Calculated properties

Within LAK, ZrTaC2 (P4/mmm) (remark: doubtful: it includes the strain energy of another functional's geometry) is found to have an alloy formation enthalpy from the Fm-3m parent compounds ZrC and TaC of -2.132 meV/atom.